DFT results

| Formula | Symmetry | System | Theory | Remark | Result |
|---|---|---|---|---|---|
| Y5Ga2Sb | I4/mcm | - | r²SCAN | - | orbital-resolved DOS at E_F for Y 4d (eV⁻¹ per Y atom) 0.92; orbital-resolved DOS at E_F for Ga 4s (eV⁻¹ per Ga atom) 0.025; orbital-resolved DOS at E_F for Ga 4p (eV⁻¹ per Ga atom) 0.31; orbital-resolved DOS at E_F for Sb 5s (eV⁻¹ per Sb atom) 0.012; orbital-resolved DOS at E_F for Sb 5p (eV⁻¹ per Sb atom) 0.069 |
| Li2AgSnF8 | Cmmm | - | r²SCAN | - | V_zz(Li) 0.057 ×10²¹ V/m²; Li-site field-gradient asymmetry parameter 0.77; magnitude of the Li quadrupole coupling constant 0.056 MHz; highest-frequency Li NQR line 0.030 MHz; V_zz(Ag) 13.8 ×10²¹ V/m²; Ag-site field-gradient asymmetry parameter 0.31 |
| Mg2In3Ga2 | P-1 | - | r²SCAN | - | Im ε_inter at ħω = 3 eV 12; Im ε_inter at ħω = 5 eV 2.1 |
| Fe2Te | P-3m1 | - | r²SCAN+rVV10 | - | vertical distance between the top and bottom atoms of a layer 4.40 Å; single-layer strain on separation from the parent crystal 0.2 %; centre-to-centre layer separation in the crystal 7.52 Å; closest atomic contact between neighboring layers 3.94 Å |
| Sr5CaAg4Li2 | C2/m | - | PET-OMat-S (machine-learned potential) | - | V/N 31.4 A^3/atom |
| NbNi8 | I4/mmm | - | r²SCAN | metallic, and in good metals electrons carry most of the heat | bulk modulus divided by modulus of rigidity 2.43; longitudinal wave speed c_L 6.10 km s⁻¹; transverse sound velocity 3.14 km s⁻¹; Debye sound velocity v_D 3.52 km s⁻¹; T_D 469 K; amorphous limit of the lattice thermal conductivity 1.4 W/(m K) |
| TmRh2Ge2 | I4/mmm | - | r²SCAN | - | per-atom electron population of the occupied Ge(4p) states 2.8; centre of gravity of the occupied Ge 4p states with respect to the Fermi energy -4.14 eV |
| SrVO3 | P21/m | - | r²SCAN+U | - | magnetic transition temperature (MFA) 87 K; Curie-Weiss temperature θ_CW 87 K; magnon energy bandwidth 70 meV; quadratic spin-wave dispersion coefficient 13 meV Å²; exchange stiffness 0.07 pJ/m |
| KCdIrCl6 | P312 | - | r²SCAN+rVV10 shifted to the HSE06 gap | - | n_⊥c (λ = 589 nm) 1.87; RI at 589 nm (along c) 1.82 |
| CaZnP | C2/m | - | r²SCAN | - | Zn–P nearest-neighbor distance 2.48 Å; Ca–P nearest-neighbor distance 2.87 Å |
| Lu2C | R-3m | - | HSE06 | - | density of electronic states g(E) within roughly 0.2 eV on either side of the Fermi level 0.295 states/eV per atom; Fermi-surface average of v_F 2.127 10⁵ m/s; G_H 50.39 GPa; modulus of elasticity (Hill average) 124.6 GPa; c11 199.6 GPa; c12 45.24 GPa |
| RbAuI3 | C2/m | electrons | HSE06+SOC | - | Seebeck coefficient S at room temperature and doping concentration 1e+18 cm⁻³ -469 μV K⁻¹; Seebeck coefficient S at room temperature and doping concentration 1e+19 cm⁻³ -271 μV K⁻¹; Seebeck coefficient S at room temperature and doping concentration 1e+20 cm⁻³ -83 μV K⁻¹; Seebeck coefficient S at room temperature and doping concentration 1e+21 cm⁻³ -21 μV K⁻¹ |
| La2CuAu3Pb4 | P-4m2 | - | SCAN+rVV10 | doubtful: it includes the strain energy of another functional's geometry | formation energy -0.50 eV atom⁻¹ |
| Ruddlesden–Popper Li2SrTa2O7 | I4/mmm | holes | r²SCAN+SOC | - | max. power factor/τ (T = 300 K) 15 ×10¹⁰ W/(m K² s); max. power factor/τ (T = 600 K) 35 ×10¹⁰ W/(m K² s); max. power factor/τ (T = 900 K) 48 ×10¹⁰ W/(m K² s) |
| Sc3Rh4Cu | R-3m | - | r²SCAN | - | L* value 76; a* 3; b* coordinate in CIELAB colour space 7; CIELAB chroma 7 |
| PbCl2-type ThS2 | - | at 300 K | r²SCAN | - | phonon frequency below which 50% of the heat is carried 42 cm-1; phonon frequency below which 90% of the heat is carried 170 cm-1 |
| vysotskite (PdS) | P42/m | Se on S's site, in the growth that favours it most | r²SCAN with HSE06 band edges | - | formation energy at the VBM for charge state 0 0.11 eV |
| Bi2W2O9 | Pbcn | point defect V(Bi) | r²SCAN with HSE06 band edges | further charges may be stable | unpaired-spin count for q = +3 0.00; unpaired-spin count for q = +2 1; unpaired-spin count for q = +1 2; unpaired-spin count for q = -3 0.00 |
| Mg2Pt5Ge | Pbam | - | HSE06 | - | computed band-gap energy 0.00 eV |
| TaWNiAl5 | Pmm2 | - | LDA | - | density of electronic states g(E) within roughly 0.2 eV on either side of the Fermi level 0.474 states/eV per atom |
| Cu2MnGeTe4 | I-42m | - | r²SCAN+rVV10 | - | Cu–Te nearest-neighbor distance 2.55 Å; Ge–Te nearest-neighbor distance 2.63 Å; Mn–Te nearest-neighbor distance 2.72 Å |
| PbSWO6 | P3 | on the lattice of BaSWO6 | HSE06 | - | wavenumber of the lowest-lying optical phonon at the Brillouin zone centre (negative if imaginary) 45.54 cm-1 |
| MnAlSi | Pnma | at 600 K | r²SCAN | - | phonon frequency below which 50% of the heat is carried 162 cm-1; phonon frequency below which 90% of the heat is carried 325 cm-1 |
| FeGa | R-3m | - | r²SCAN | - | mean Fe Bader volume 12.0 Å³; mean Ga Bader volume 14.6 Å³ |
| CaCo2As2 | I4/mmm | - | r²SCAN+SOC | - | spin magnetization 0.24 T |
| C7H5O2Cl | P21 | - | r²SCAN+rVV10 | - | G 5.4 GPa; elastic modulus 14.3 GPa; Poisson's ratio (μ) 0.33; mass per unit volume 1.69 g/cm^3; inverse volume compressibility 13.2 GPa; universal elastic anisotropy index 3.4 |
| RbTaSe2 | P-6m2 | - | PBEsol | - | Θ_D (elastic) 260.4 K |
| Ge_Ga at the Pt(001)/GaN(0001) interface | - | 0.71×10¹⁴ per cm² | r²SCAN | the reference site may not be converged; an idealized interface; this method failed its lab check on Si and Ge | dopant energy at the interface relative to that in bulk GaN -1.36 eV |
| C10H9F3N2O | P21 | - | r²SCAN+rVV10 shifted to the HSE06 gap | - | refractive index at 589 nm in a direction 35° from the a axis 1.59; index of refraction along b at a wavelength of 589 nm 1.70; n (λ = 589 nm, E at 15° to c) 2.10 |
| Zr6Zn4InSn | I4/mmm | - | PET-OMAD-S (machine-learned potential) | - | formation energy -0.35 eV atom⁻¹ |
| La3Ru2Pd2Ge4 | Immm | - | r²SCAN | - | Im ε_inter at ħω = 3 eV 13; Im ε_inter at ħω = 5 eV 8.8 |
| BaSrCuAsO | Cm | - | r²SCAN+D4 | - | reciprocal of the direction-averaged inverse hole effective mass 0.370 m_e |